We ran r2SCAN meta-GGA on the Cs3(B12H12)Cl(01-12) surface [R-3m, #166] (top layer a half layer of Cs2H4, then H) and found that its displacement of surface hydrogen atoms away from the middle of the slab is 0.04 Å and its displacement of surface cesium atoms away from the middle of the slab is -0.41 Å.
We ran r2SCAN+U on the (121) surface of YCrO3 [Pnma] (ending in O over 3 O) and found that its displacement of surface oxygen atoms away from the middle of the slab is -0.19 Å.
We ran r2SCAN meta-GGA on the U2Mo3Si4(001) surface [P2_1/c, #14] (top layer a half layer of Mo, then 2 Si, U, Mo, U, 2 Si, 2 Mo and 2 Si) and found that its displacement of surface molybdenum atoms away from the middle of the slab is -0.56 Å.
When the VAuAl(100) surface [P4/nmm, #129] (top layer VAuAl, then VAuAl) is calculated with r2SCAN meta-GGA, the displacement of surface vanadium atoms away from the middle of the slab is -0.02 Å, the displacement of surface gold atoms away from the middle of the slab is -0.10 Å and the displacement of surface aluminum atoms away from the middle of the slab is -0.10 Å.
We ran r2SCAN meta-GGA on the Sc4O4S3(100) surface [Amm2, #38] (top layer a half layer of ScOS, then ScO) and found that its displacement of surface oxygen atoms away from the middle of the slab is -0.15 Å, its displacement of surface scandium atoms away from the middle of the slab is -0.24 Å and its displacement of surface sulfur atoms away from the middle of the slab is -0.13 Å.
When the Fe(SeO3)F(100) surface [P2_1/c, #14] (top layer O, then FeO) is calculated with r2SCAN+U, the displacement of surface oxygen atoms away from the middle of the slab is 0.04 Å.
When the Ba2SmReO6(110) surface [Fm-3m, #225] (top layer 2 O, then Ba2SmReO2) is calculated with r2SCAN meta-GGA, the displacement of surface oxygen atoms away from the middle of the slab is -0.29 Å.
When a (100)-oriented surface of KCaBr3 (potassium calcium bromide) [Pnma, #62] (top layer 2 Br, then K) is calculated with r2SCAN+rVV10, the displacement of surface bromine atoms away from the middle of the slab is -0.20 Å.
When the Fe5Al2Si(101) surface [I4/mmm, #139] (top layer a half layer of Fe, then Fe and Al) is calculated with r2SCAN meta-GGA, the displacement of surface iron atoms away from the middle of the slab is -0.24 Å.
When the CaZnGe(0001) surface [P-6m2, #187] (top layer a half layer of Ca, then ZnGe) is calculated with r2SCAN meta-GGA, the displacement of surface calcium atoms away from the middle of the slab is -0.54 Å.
We ran r2SCAN meta-GGA on the (102) surface of Ba3Sn2 [P43212] (ending in Ba over Ba and 2 Ba) and found that its displacement of surface barium atoms away from the middle of the slab is -0.09 Å.
We ran r2SCAN meta-GGA on the Mg2PtZn3(01-12) surface [R-3m, #166] (top layer a half layer of Zn, then Mg) and found that its displacement of surface zinc atoms away from the middle of the slab is -0.10 Å.